First-principles data

When C$_{18}$H$_{24}$N$_{2}$O$_{4}$Pd (space group P$\bar{1}$, No. 2) is calculated with r2SCAN+rVV10, the formation energy per atom is -0.3 eV/atom.

We ran r2SCAN on Ta6RhPt (space group Pm-3) and found that its formation energy per atom is -0.4 eV/atom.